{"formula": "SnGe2Se6", "sg": "No. 15", "xc": "r²SCAN+rVV10", "convex hull distance ΔE_hull [meV atom⁻¹]": 59, "E_coh per atom [eV per atom]": 3.38, "theoretical density [g/cc]": 4.85, "heat of formation with spin-orbit effects included [eV per atom]": -0.288}
{"formula": "GeSbTe", "sg": "No. 164", "xc": "r²SCAN+rVV10", "middle principal plasma frequency normalised by the highest": 1, "fraction of incident solar radiation absorbed by a flat surface [%]": 41, "luminous transmittance in daylight (10 nm film) [%]": 12, "plasmonic figure of merit −ε′/ε″ at 633 nm": 0.00, "reflectance R at λ = 633 nm [%]": 60, "ΔR between polarizations at 633 nm [points]": 9}
{"formula": "C14H13IN2O3", "sg": "No. 2", "xc": "r²SCAN+rVV10", "average Bader volume of C [Å^3]": 10.0, "average Bader volume of H [Å^3]": 6.2, "average Bader volume of O [Å^3]": 14.5, "average Bader volume of N [Å^3]": 11.0, "average Bader volume of I [Å^3]": 45.5}
{"formula": "Sr3YS4 (strontium yttrium sulfide)", "sg": "No. 65", "xc": "r²SCAN+rVV10", "average partial charge on strontium by Bader partitioning [e]": 1.45, "average partial charge on yttrium by Bader partitioning [e]": 1.90, "average partial charge on sulfur by Bader partitioning [e]": -1.57}
{"formula": "Sc6MoO12 (scandium molybdenum oxide)", "sg": "No. 148", "case": "mobile holes (h⁺)", "xc": "r²SCAN+SOC", "S at carrier concentration 1e+18 cm⁻³ and T = 900 K [μV K⁻¹]": 840, "S at carrier concentration 1e+19 cm⁻³ and T = 900 K [μV K⁻¹]": 642, "S at carrier concentration 1e+20 cm⁻³ and T = 900 K [μV K⁻¹]": 444, "S at carrier concentration 1e+21 cm⁻³ and T = 900 K [μV K⁻¹]": 249}
{"formula": "Li4MnRhO6 (lithium manganese rhodium oxide)", "sg": "No. 5", "xc": "r²SCAN+U shifted to the HSE06 gap", "calculated energy difference ΔE (absorption onset minus band gap) [eV]": 0.02, "E_onset (direct absorption, α = 10/μm) [eV]": 2.12, "α_dir(589 nm) [per μm]": 9.0, "limiting efficiency of a 0.5-micrometre-thick solar cell based on the direct absorption spectrum [%]": 23.8}
{"formula": "RhGe on AlGaAs2(110)", "xc": "r2SCAN meta-GGA", "interfacial energy γ [J/m^2]": 0.869}
{"formula": "Sr-Ir compound SrIr", "sg": "No. 194", "xc": "r2SCAN meta-GGA", "Im ε_inter at ħω = 3 eV": 4.8, "Im ε_inter at ħω = 5 eV": 6.7}
{"formula": "KNiScCl6", "sg": "P312", "xc": "r²SCAN+U+rVV10", "effective mass of holes in the a–b plane [m_0]": 4.8, "c-axis hole effective mass [m_0]": 46}
{"formula": "YAgSi (yttrium silver silicide)", "sg": "No. 189", "xc": "r²SCAN+SOC", "remark": "The undoped crystal's own electrons and holes change the coefficient by 10 μV/K or more up to 10²⁰ per cm³ at 300 K, up to 10²¹ at 600 K and up to 10²¹ at 900 K, and the second set's often at heavier doping and lower temperature too. Those values, of which some even have their sign reversed, hang on the overlap, and on giving electrons and holes the same relaxation time. r2SCAN can close a real gap. HSE06 gives these bands no gap", "σ/τ at zero doping and T = 300 K [×10¹⁸ per Ω m s]": 34, "σ/τ at zero doping and T = 600 K [×10¹⁸ per Ω m s]": 39, "σ/τ at zero doping and T = 900 K [×10¹⁸ per Ω m s]": 44}
{"formula": "Bi3InTe6 (bismuth indium telluride)", "sg": "No. 160", "case": "mobile holes (h⁺)", "xc": "r²SCAN+SOC", "remark": "The undoped crystal's own electrons and holes change the coefficient by 10 μV/K or more up to 10¹⁹ per cm³ at 300 K, up to 10²⁰ at 600 K and up to 10²⁰ at 900 K, and the second set's often at heavier doping and lower temperature too. Those values, of which some even have their sign reversed, hang on the gap, and on giving electrons and holes the same relaxation time. r2SCAN usually makes a gap too narrow. HSE06 gives these bands a gap of 0.03 eV", "S at carrier concentration 1e+18 cm⁻³ and T = 300 K [μV K⁻¹]": -22, "S at carrier concentration 1e+19 cm⁻³ and T = 300 K [μV K⁻¹]": 101, "S at carrier concentration 1e+20 cm⁻³ and T = 300 K [μV K⁻¹]": 80}
{"formula": "AgGeSbO5", "sg": "C2/c", "case": "electrons", "xc": "r²SCAN+SOC", "remark": "The undoped crystal's own electrons and holes change the coefficient by 10 μV/K or more up to 10¹⁸ per cm³ at 900 K, and the second set's often at heavier doping and lower temperature too. Those values hang on the gap, and on giving electrons and holes the same relaxation time. r2SCAN usually makes a gap too narrow. HSE06 gives these bands a gap of 2.05 eV", "maximum PF/τ at 300 K [×10¹⁰ W/(m K² s)]": 2.3, "maximum PF/τ at 600 K [×10¹⁰ W/(m K² s)]": 6.4, "maximum PF/τ at 900 K [×10¹⁰ W/(m K² s)]": 12}
{"formula": "Rb2MnCl5 (rubidium manganese chloride)", "sg": "No. 107", "xc": "r²SCAN+U+rVV10", "convex hull distance ΔE_hull [meV atom⁻¹]": 34, "theoretical density [g/cc]": 2.82}
{"formula": "Co-Ni compound CoNi5", "sg": "No. 189", "case": "ε_biax = +2% in the (0001) plane, all other strains zero", "xc": "CHGNet 0.3.0 (machine-learned potential)", "E_strain [meV atom⁻¹]": 10.67, "average in-plane stress (tensile positive) [GPa]": 7.231}
{"formula": "Lu2ZrN3", "sg": "I4/mmm", "case": "(001) surface", "xc": "r2SCAN meta-GGA", "surface energy [J/m^2]": 1.36}
{"formula": "RbNaPu2Br8", "sg": "P2/m", "xc": "r²SCAN+rVV10", "effective electron mass in the b direction [m_0]": 48}